Crystal, Symmetry, Functional, Unit cell volume (8 atoms) [Å³]
NaTaO2, P63/mmc, r2SCAN meta-GGA, 86.64